## VMoC in Pca21, orthorhombic
r2SCAN results
density: 7.59 g/cm³
energy above competing phases: 38 meV/atom
cohesive energy: 6.36 eV/atom
states at Fermi level: 0.52 per eV per atom

## Hf6ZrAl in Amm2, orthorhombic
r2SCAN results
states at Fermi level with spin-orbit coupling: 0.90 per eV per atom
cohesive energy with spin-orbit coupling: 5.74 eV/atom

## Ba4Au3Ge in Pmm2
r2SCAN results
mean Bader charge (Ba): 1.19 e
mean Bader charge (Au): -1.20 e
mean Bader charge (Ge): -1.16 e

## breyite (calcium metasilicate) in P-1, triclinic, v(Si) defect, site 2i at 0.27 0.77 0.98
r2SCAN with HSE06 band edges results
remark: further charges may be stable
transition level above valence band (-1/-2): 3.66 eV
transition level below conduction band (-1/-2): 2.93 eV
transition level above valence band (-2/-3): 4.13 eV
transition level below conduction band (-2/-3): 2.47 eV
transition level above valence band (-3/-4): 4.31 eV
transition level below conduction band (-3/-4): 2.28 eV

## wurtzite zinc(II) selenide
PBEsol+D3(BJ) results
lowest optical phonon at the zone centre (negative if imaginary): 48.55 cm⁻¹
mean electronic relative permittivity: 7.192
long-wavelength refractive index (mean over directions): 2.682
experiment: ZnSe (F-43m): refractive index = 2.4 (infrared); ZnSe (cubic, F-43m): electronic permittivity = 5.9

## TeSe5 in C2, monoclinic, Te(i) (q = 0) defect, 36-atom cell, Te-rich
r2SCAN results
remark: doubtful: it includes the strain energy of another functional's geometry
defect formation energy: 2.80 eV

## ordered Mg0.25Zn0.75O in Cm, monoclinic, N(O) defect, site 2a at 0.31 0 0.3, in the growth that favours it most
r2SCAN with HSE06 band edges results
formation energy with Fermi level in mid gap: 2.39 eV

## CsNa2P in Pmmn, orthorhombic
HSE06 results
energy of formation: -0.32 eV/atom

## K4Eu2UGe4O16 in P-1
r2SCAN results
energy above hull: 0.0 meV/atom
cohesive energy: 5.17 eV/atom
density: 4.67 g/cm³
formation energy with spin-orbit coupling: -2.433 eV/atom

## La5AgGa4 in P4/mmm, tetragonal
r2SCAN results
bulk modulus: 55 GPa

## BaSrAuZn in Amm2, orthorhombic
r2SCAN results
interband ε2 (3 eV): 4.1
interband ε2 (5 eV): 4.2

## β-gallia in C2/m, monoclinic, Zn(Ga)–Be(Ga)
r2SCAN results
transition level above valence band (0/-1): 0.40 eV
transition level above valence band (-1/-2): 1.01 eV